Calculated properties

[r²SCAN] CrMoCN in P3m1: total density of states (TDOS) at EF = 0.552 states/eV per atom, average vF = 2.488 10⁵ m/s, spin polarization around the Fermi energy = 28.25 %, largest atomic spin magnetic moment = 1.173 Bohr magnetons